DFT results

AlN [P6₃/mmc] was studied in MEAM (force field), where its ΔE relative to the WZ phase equals 222.7 meV atom⁻¹.